## monoclinic Hg3ZnMg4Se2Te6 [Cm, No. 8]
PBE results
volume of the conventional unit cell: 1050 Å³
number of formula units Z: 2

## triclinic ZrHfMgSrSb4 [P-1, No. 2]
PBEsol results
volume of the conventional unit cell: 433.4 Å³
number of atoms in the cell: 16
volume per atom: 27.09 Å³